DFT results

NbZr3C4 [Pmmm, no. 47] / vdW-DF2 / formation energy: -0.88 eV per atom
PbBi6O4(PO4)4 [P-1, no. 2] / r²SCAN / mean electron effective mass: 1.30 electron masses
YRhCu4 [F-43m, no. 216] / r²SCAN / permittivity at 633 nm (ε1): -1.1 / permittivity at 633 nm (ε2): 19
Zn4(C2O4)(PO4)2·2H2O [P2_1/c, no. 14] / r²SCAN+rVV10 / mean Bader charge (Zn): 1.43 e / mean Bader charge (H): 0.65 e / mean Bader charge (C): 1.76 e / mean Bader charge (P): 3.86 e / mean Bader charge (O): -1.40 e
Ti2CoPt2CuAl2 [P-4m2, no. 115] / r²SCAN / plasma frequency: 1.63 eV / rms Fermi velocity: 2.49 ×10⁵ m/s / resistivity times mean free path: 48.9 ×10⁻¹⁶ Ω m² / lowest plasma frequency: 1.60 eV / highest plasma frequency: 1.64 eV / resistivity times mean free path along best axis: 48.6 ×10⁻¹⁶ Ω m²
MgZn3Se4 [P-43m], Zn vacancy, in the growth that favours it most / r²SCAN with HSE06 band edges / formation energy with Fermi level at valence band top (charge +2): 1.49 eV / formation energy with Fermi level at valence band top (charge -1): 2.75 eV / formation energy with Fermi level at valence band top (charge -2): 4.01 eV
ordered Mg0.5Hg0.5Se [R3m, no. 160] / r²SCAN+rVV10 shifted to the HSE06 gap / calculated onset above band gap: 0.03 eV / onset of direct absorption at 10 per μm: 2.33 eV / direct absorption at 589 nm: 8.2 per μm / efficiency of an ideal solar cell 0.5 μm thick by direct absorption: 31.7 %
MgGa2O4 [Cm] / r²SCAN / calculated band gap: 3.38 eV
Hf3TaBi2As2 [P3m1, no. 156], lattice fixed to that of Hf3ZrBi2As2 / r²SCAN / bulk modulus: 102 GPa
La8IrZn2 [C2/m, no. 12] / r²SCAN / plasma frequency: 2.25 eV / rms Fermi velocity: 2.72 ×10⁵ m/s / resistivity times mean free path: 28.4 ×10⁻¹⁶ Ω m² / lowest plasma frequency: 1.91 eV / highest plasma frequency: 2.60 eV / resistivity times mean free path along best axis: 21.6 ×10⁻¹⁶ Ω m²
ordered K2CdSn0.5Ge0.5 [Amm2, no. 38] / r²SCAN / nearest neighbours (Cd–Ge): 2.61 Å / nearest neighbours (Cd–Sn): 2.77 Å / nearest neighbours (K–K): 3.62 Å / nearest neighbours (K–Ge): 3.65 Å
Zn2SnSe4 [I-4, no. 82] / r²SCAN+rVV10 / highest phonon frequency: 262 cm-1 / highest longitudinal phonon frequency at gamma: 260 cm-1 / mean phonon frequency: 147 cm-1 / Debye temperature of the mean phonon frequency: 283 K / widest phonon gap: 13 cm-1 / zero point energy: 27.4 meV/atom
CsScNpSe5 [Cmcm] / r²SCAN+rVV10 / net magnetic moment: 0.38 μB per atom
Sc2SeS [P63/mmc] / r²SCAN / nearest neighbours (Sc–S): 2.56 Å / nearest neighbours (Sc–Se): 2.78 Å
calcium tartrate [C2/c, no. 15], S substitutional on O, Wyckoff site 8f, x = 0.1, y = 0.46, z = 0.8, chemical potentials fixed by the decomposition phases / r²SCAN+rVV10 with HSE06 band edges / formation energy with Fermi level at valence band top (charge 0): 1.25 eV
ordered ZnGe0.5Si0.5N2 [P2_1, no. 4] / r²SCANh / calculated least direct gap: 4.03 eV / calculated band gap with spin-orbit coupling: 4.03 eV / density: 5.56 g/cm³ / energy above competing phases: 5 meV/atom